Formula, Space group, System, Theory, Remark, Result, measured
ZrSn2Ga, I4/mmm, -, LDA, -, lowest optical-branch frequency at the BZ center (negative for an imaginary mode) 79.90 cm^-1, -
tetragonal YTiIr₂Al, I4̄m2, -, r²SCAN, -, lowest optical-branch frequency at the BZ center (negative for an imaginary mode) 103.9 cm^-1, -
α-PbO, P4/nmm, -1.5% uniaxial strain along [001], rev-vdW-DF2, -, lowest optical-branch frequency at the BZ center (negative for an imaginary mode) 82.42 cm^-1; lattice thermal conductivity (κxx + κyy + κzz)/3 at 300 K 6.784 W/mK; 300 K lattice thermal conductivity (LTC) transverse to the c axis 9.412 W/mK; phonon thermal conductivity along the c-axis at 300 K 1.526 W/mK; average κL at 300 K (isotopically pure) 6.791 W/mK, "unstrained PbO (phase not stated): thermal conductivity = 2.77 W/(m K) (ceramic, 310.9 K, bulk density 7.98 g/cm3), thermal conductivity = 2.77 W/(m K) (ceramic, 311 K, not fully dense, bulk density 7.98 g/cm3, high vacuum apparatus), thermal conductivity = 2.8 W/(m K) (298 K)"
SrRuAl2, Cmcm, -, MACE-MPA-0 (machine-learned potential), -, lowest optical-branch frequency at the BZ center (negative for an imaginary mode) 60.63 cm^-1, -
ZnHg5Se4Te2, P3m1, -, optPBE-vdW, -, lowest optical-branch frequency at the BZ center (negative for an imaginary mode) 11.97 cm^-1, -
solid hydrogen peroxide (HO), -, "ε_biax = +2.4% in the (110) plane, all other strains zero", PET-OMat-S+D3(BJ) (machine-learned potential), -, lowest optical-branch frequency at the BZ center (negative for an imaginary mode) 79.86 cm^-1, -
orthorhombic Mg₂GeO₄ (magnesium orthogermanate), Cmc2₁, -, rigid-ion Morse (force field), -, lowest optical-branch frequency at the BZ center (negative for an imaginary mode) 58.04 cm^-1, -
FeCu2Ga4, I4/mmm, "-3% biaxial strain in the (100) plane, other dimensions held", MACE-MPA-0 (machine-learned potential), -, lowest optical-branch frequency at the BZ center (negative for an imaginary mode) 29.67 cm^-1, -
tetragonal TiIn₃, I4/mmm, -, AM05, -, lowest optical-branch frequency at the BZ center (negative for an imaginary mode) 88.29 cm^-1, -
ScAl2N3, I-4m2, -, PBEsol, -, lowest optical-branch frequency at the BZ center (negative for an imaginary mode) 207.9 cm^-1; ε∞ (isotropic average) 5.564; lattice thermal conductivity (κxx + κyy + κzz)/3 at 300 K 89.96 W/mK; 300 K lattice thermal conductivity (LTC) transverse to the c axis 111.8 W/mK; average κL at 300 K (isotopically pure) 90.03 W/mK; static refractive index n(0) averaged over directions 2.359, -
Ca2Al2S5, Ima2, -, HSE06, -, lowest optical-branch frequency at the BZ center (negative for an imaginary mode) 27.54 cm^-1, -
rhombohedral Br (elemental bromine), R3̄m, -, r²SCAN+D3(BJ), -, lowest optical-branch frequency at the BZ center (negative for an imaginary mode) -28.15 cm^-1, -
rhombohedral In₇PAs₅Sb, R3m, -, r²SCAN, "metallic, and in good metals electrons carry most of the heat; the lattice part leaves out scattering by electrons, so may be too high", lowest optical-branch frequency at the BZ center (negative for an imaginary mode) 24.07 cm^-1; lattice thermal conductivity (κxx + κyy + κzz)/3 at 300 K 13.19 W/mK; 300 K lattice thermal conductivity (LTC) transverse to the c axis 14.11 W/mK; average κL at 300 K (isotopically pure) 13.22 W/mK, -
half-Heusler ScRhTe, -, +2.25% isotropic strain within the (001) plane, r²SCAN, -, lowest optical-branch frequency at the BZ center (negative for an imaginary mode) 155.4 cm^-1, -
CsCu2BiCl6, R-3, -, PBEsol, -, lowest optical-branch frequency at the BZ center (negative for an imaginary mode) 22.75 cm^-1; ε∞ (isotropic average) 3.642; static refractive index n(0) averaged over directions 1.908; birefringence n∥ − n⊥ relative to the optic axis -0.365, -
wurtzite cadmium(II) telluride, -, -0.5% [0001] uniaxial strain, r²SCAN, -, lowest optical-branch frequency at the BZ center (negative for an imaginary mode) 27.97 cm^-1, -